First-principles data

Formula, Symmetry, Theory, r2SCAN plasma frequency [eV]
mitrofanovite Pt₃Te₄, "R-3m, no. 166", "the bands' velocities (r2SCAN, with PBEsol's spin-orbit correction)", 3.76
Sb4 Ta5, "I4/m, no. 87", "the bands' velocities (r2SCAN, with PBEsol's spin-orbit correction)", 2.43